Compound	Space group	System	Method	Remark	Result
C24H32N6O2S4	P-1	-	r²SCAN+rVV10	-	nearest neighbours (H–N) 1.04 Å; nearest neighbours (C–H) 1.08 Å; nearest neighbours (C–O) 1.24 Å; nearest neighbours (C–N) 1.30 Å; nearest neighbours (C–C) 1.39 Å; nearest neighbours (C–S) 1.66 Å
Ba5PdAg	P21/m	-	DFT (r2SCAN)	-	mean Bader basin volume (Ba) 48.0 Å³; mean Bader basin volume (Pd) 45.7 Å³; mean Bader basin volume (Ag) 53.5 Å³
Ti4ZnGa11	P4mm	-	DFT (r2SCAN)	-	shear modulus 75.1 GPa; Young's modulus 184 GPa; Poisson ratio 0.23; density 6.94 g/cm³; hydrostatic bulk modulus 112 GPa; universal anisotropy index 0.08
NdZrSb	I4/mmm	-	r²SCAN+rVV10	-	density 7.41 g/cm³; energy above competing phases 0 meV/atom; states at Fermi level 0.85 per eV per atom
CaAg12	I4/mmm	-	DFT (r2SCAN)	-	elastic constant (C11) 138 GPa; elastic constant (C12) 57.0 GPa; elastic constant (C13) 68.5 GPa; elastic constant (C33) 120 GPa; elastic constant (C44) 21.1 GPa; elastic constant (C66) 14.1 GPa
Zn3AsP	P21/m	-	DFT (r2SCAN)	-	bulk over shear modulus 1.81; longitudinal sound speed 3.64 km/s; transverse sound speed 2.05 km/s; mean sound speed 2.28 km/s; Debye temperature 253 K; minimum lattice thermal conductivity 0.60 W/(m K)
Pd2SnBi	Pmmn	-	DFT (r2SCAN)	-	shear modulus 25.3 GPa; Young's modulus 70.3 GPa; Poisson ratio 0.39; density 10.5 g/cm³; hydrostatic bulk modulus 106 GPa; universal anisotropy index 1.8
Tl2LaPmS4	P2/m	-	r²SCAN+rVV10	-	electrons per atom (filled shells, Pm 5d) 1.8; electrons per atom (filled shells, S 3p) 4.7; band centre from the valence band top (filled shells, S 3p) -2.24 eV
MnFe3Sn2(PO4)6	R3	-	r²SCAN+U	-	nearest neighbours (P–O) 1.49 Å; nearest neighbours (Fe–O) 1.89 Å; nearest neighbours (Mn–O) 2.04 Å; nearest neighbours (Sn–O) 2.07 Å
InAl2Sb3	Imm2	-	PET-OMAD-S (machine-learned potential)	-	volume 30.8 Å³/atom
Ba2WO5	Pnma	holes	HSE06 with spin–orbit coupling	The holes are so heavy that they may hop rather than move in bands, which the calculation assumes	highest power factor over relaxation time (300 K) 12 ×10¹⁰ W/(m K² s); highest power factor over relaxation time (600 K) 13 ×10¹⁰ W/(m K² s); highest power factor over relaxation time (900 K) 13 ×10¹⁰ W/(m K² s)
Na6MgS4	P63mc	vanadium incorporated on the magnesium sublattice, at the allowed chemical potentials that minimize its formation energy	r²SCAN with HSE06 band edges	-	formation energy with Fermi level at valence band top (charge +3) -2.57 eV; formation energy with Fermi level at valence band top (charge +2) -2.46 eV; formation energy with Fermi level at valence band top (charge +1) -1.65 eV; formation energy with Fermi level at valence band top (charge 0) 1.04 eV; formation energy with Fermi level at valence band top (charge -1) 5.15 eV
BaAuIn2Ge	I4mm	-	DFT (r2SCAN)	-	bulk modulus 56 GPa
CaCu6Sn2	P4/mmm	-	DFT (r2SCAN)	-	plasma frequency 5.57 eV; rms Fermi velocity 8.13 ×10⁵ m/s; resistivity times mean free path 13.4 ×10⁻¹⁶ Ω m²; lowest plasma frequency 5.13 eV; highest plasma frequency 5.77 eV; resistivity times mean free path along best axis 12.3 ×10⁻¹⁶ Ω m²
LaBi3O6	C2	-	r²SCAN+rVV10	-	volume 17.9 Å³/atom
V2OF5	P1	-	r²SCAN+U	-	magnetic moment 0.38 μB/atom